DFT-r2SCAN gives cubic Ba4Ge15Si8 [Pm-3n] a total magnetic moment per atom of 0.00 μB/atom.

DFT-PBE predicts that trigonal Pd3Sn7Sb2 [P-3m1] has a total magnetic moment per atom of 0.00 μB/atom.

HSE06+D3 predicts that elpasolite K2NaScF6 has a total magnetic moment per atom of 0.00 μB/atom.

r2SCAN+rVV10 predicts that CsHgBi [P4/nmm] has a total magnetic moment per atom of 0.00 μB/atom.